Computed values

Formula	Theory	Remark	Longitudinal speed of sound [km/s]	Transverse speed of sound [km/s]
amorphous (B2O3)0.61(BaO)0.3(Al2O3)0.09	r2SCAN+rVV10	a learned potential made the glass	4.41	2.41